Computed values

According to HSE06, Eu4As2O in I4/mmm, #139 has a net magnetic moment of 28.0 μB per formula unit.

According to r²SCAN, OsV4 in P42/m, #84 has a net magnetic moment of 0.00 μB/formula unit.

At the PBEsol level, MoCu3S4 in P-43m shows a magnetic moment of 0.50 μB per formula unit.

At the r²SCAN level, Ir3Co13 in P4/mmm, #123 (remark: another spin order may be lower) shows a total magnetic moment of 28.43 μB/formula unit.

At the WC level, CoYSi in P4/nmm, #129 shows a total spin moment of 0.00 μB/formula unit.

According to r²SCAN+rVV10, lanthanum monochloride (LaCl) in R-3m, #166 (remark: the magnetic order is undecided) has a magnetic moment of 0.93 μB per formula unit.

According to PBEsol, Ta2TiSe4 in C2/m, #12 (remark: the magnetic order is undecided) has a total magnetic moment per formula unit of 0.00 μB.

According to r²SCAN+U, NiCaP2O7 in P-1, #2 has a magnetic moment of 0.00 μB per formula unit.